DFT results

According to r²SCAN+rVV10 with HSE06 band edges, F-43m SiGe(110) on F-43m ScPdSb(110) has a valence offset (film less substrate) of -0.18 eV and a conduction offset (film less substrate) of 0.43 eV.
At the r²SCAN level, CeTm3S6 [P21/m] (remark: 4f levels left out) shows a theoretical band gap of 0.50 eV.
At the r²SCAN level, bonattite (CuSO4·3H2O) shows a nearest neighbours (H–O) of 0.98 Å, a nearest neighbours (S–O) of 1.47 Å and a nearest neighbours (Cu–O) of 1.95 Å.
According to r²SCAN+rVV10, trigonal silica(01-11) with a cubic osmium monosilicide (110) overlayer has a work of separation of 1.41 J/m², a shortest distance across of 1.67 Å and an interface dipole of 0.53 eV.
At the DFT-LDA level, In4AlSb2P3 [Cm, monoclinic] (remark: doubtful: the gap is so narrow that the bands may be inverted) shows a mean electron mass of 0.04 m_e.
At the r²SCAN level, Pd6AuGa2 [Fmmm, orthorhombic] shows a states at Fermi level with spin-orbit coupling of 0.35 per eV per atom.
At the r²SCAN shifted to the HSE06 gap + SOC level, K3H2I3 [C2/m, monoclinic] shows an onset of direct absorption at 1 per μm of 5.03 eV, a theoretical onset above band gap of 0.02 eV, an onset of direct absorption at 10 per μm of 5.75 eV, a direct absorption at 589 nm of 0.00 per μm and an efficiency of an ideal solar cell 0.5 μm thick by direct absorption of 0.0 %.
At the r²SCAN with HSE06 band edges level, a substitutional oxygen impurity at the phosphorus site in Ga3Al2P3S3 [Pmm2, orthorhombic] (2g site at (0, 0.17, 0.24)) (remark: further charges may be stable) shows a zero phonon line (hole capture at charge -1) of 1.41 eV, a relaxation energy (hole capture at charge -1) of 0.84 eV, a mean phonon energy (hole capture at charge -1) of 21 meV, a lower bound on the Huang Rhys factor (hole capture at charge -1) of 40.3, a classical barrier to nonradiative capture (hole capture at charge -1) of 0.10 eV and an emission peak if radiative (hole capture at charge -1) of 0.57 eV.
At the HSE level, HfSnO4 [P2/c, monoclinic] shows a theoretical least direct gap of 5.31 eV, a theoretical band gap with spin-orbit coupling of 5.27 eV, a density of 8.29 g/cm³ and an energy above competing phases of 28 meV/atom.
According to r²SCAN, trirutile-type Al2TeO6 has a bulk modulus of 228 GPa.
According to BEEF-vdW, interstitial H in CoNiBeSi [F-43m] (remark: in a cell of 16 atoms) has a binding energy of one added H atom of -1.33 eV and a volume that one added H atom takes up of 2.9 Å³.
At the r²SCAN level, LiYbP4O12 [C2/c, monoclinic] (at 300 kelvin) shows a lattice thermal conductivity (a) of 2.2 W/(m K), a lattice thermal conductivity (b) of 2.0 W/(m K) and a lattice thermal conductivity (c) of 1.9 W/(m K).
At the r²SCAN level, Fe6CN [R-3, rhombohedral] shows a quadrupole coupling size (N) of 0.379 MHz and a highest NQR line (N) of 0.284 MHz.
According to r²SCAN, MgCd2S3 [Immm, orthorhombic] has an energy of formation of -1.02 eV/atom.
According to optB88-vdW, Si2GeSn [Fmm2, orthorhombic] (+1.5% uniaxial deformation along [001]) has a volume of 26.4 Å³/atom.
At the HSE level, a pair made of a substitutional yttrium impurity at the zirconium site and a substitutional yttrium impurity at the zirconium site in zircon-type ZrSiO4 shows a transition level above valence band (0/-1) of 0.51 eV, a transition level below conduction band (0/-1) of 5.95 eV, a transition level above valence band (-1/-2) of 0.75 eV and a transition level below conduction band (-1/-2) of 5.70 eV.
According to HSE06+BSE, NaLiZnS2 [P3m1, trigonal] has a refractive index at 589 nm with excitons of 2.390.
According to r²SCAN, LuNiZn4 [P-6m2, hexagonal] has a reflectance (450 nm) of 51 %, a reflectance (550 nm) of 52 %, a reflectance (633 nm) of 53 % and a reflectance (650 nm) of 52 %.
At the HLE17 level, Ru2RhCo4Ni [P4/mmm, tetragonal] shows a net moment of 1.53 μB/atom.
At the HISS level, LuScTe2BrCl [Pmm2] (+3% biaxial strain in the (001) plane) shows a theoretical band gap of 1.92 eV.
According to r²SCAN+U, the (10-17) ilmenite-type ZnMnO3 surface (O-terminated, with ZnO and Mn beneath) has an outer atoms move out from slab middle (O) of -0.15 Å.
According to r²SCAN+rVV10, γ′-Cu3Al(001) with a hexagonal rhenium(10-11) overlayer has a work of separation of 4.34 J/m², a shortest distance across of 2.49 Å and a contact potential of 0.622 eV.
At the r²SCAN level, CaIrSn3 [I4mm, tetragonal] shows a states at the Fermi level per eV per atom of its element (Ca 3d) of 0.20, a states at the Fermi level per eV per atom of its element (Ir 5d) of 0.37, a states at the Fermi level per eV per atom of its element (Sn 5s) of 0.060 and a states at the Fermi level per eV per atom of its element (Sn 5p) of 0.27.
At the r²SCAN level, Ti5C4O [C2/m, monoclinic] shows an elastic constant (C44) of 196 GPa, an elastic constant (C55) of 192 GPa, an elastic constant (C66) of 187 GPa, an elastic constant (C15) of 1.2 GPa, an elastic constant (C25) of -6.0 GPa and an elastic constant (C35) of 0.3 GPa.
According to HSE, Ba2CoNpO6 [Fm-3m] has a theoretical band gap of 3.07 eV.
According to r²SCAN with HSE06 band edges, a substitutional chlorine impurity at the sulfur site in tetragonal YSF (remark: further charges may be stable) has a transition level above valence band (+1/0) of 2.26 eV and a transition level below conduction band (+1/0) of 0.02 eV.
According to r²SCAN, Be8CoIrAl2 [P-4m2] has an onset of strong absorption (10 per μm) of 1.088 eV, a reflectance at 589 nm of 48.55 %, a refractive index at 589 nm of 4.746, an extinction coefficient at 589 nm of 1.971, a refractive index at 193 nm of 2.066 and an extinction coefficient at 193 nm of 2.608.
At the r²SCAN+rVV10 level, Zr3TiO8 [P21] shows a net moment of 0.00 μB/atom.
According to r²SCAN, Mg3Au4Al7 [C2/m, monoclinic] has an electrons per atom (filled shells, Au 5d) of 9.6, a band centre from the Fermi level (filled shells, Au 5d) of -6.02 eV, an electrons per atom (filled shells, Al 3p) of 2.5 and a band centre from the Fermi level (filled shells, Al 3p) of -4.00 eV.
At the r²SCAN level, NaLa2PtO6 [P2_1/c, monoclinic] shows a site moments (Pt) of 0.32 μB.
According to r²SCAN, La2MgAl2 [Cmmm, orthorhombic] has an interband ε2 (0.5 eV) of 29, an interband ε2 (0.75 eV) of 25, an interband ε2 (1 eV) of 31, an interband ε2 (1.25 eV) of 26, an interband ε2 (1.5 eV) of 28 and an interband ε2 (2 eV) of 21.
At the r²SCAN level, ZnCo2S4 [Fd-3m] shows a density of 4.70 g/cm³ and a cohesive energy of 3.89 eV/atom.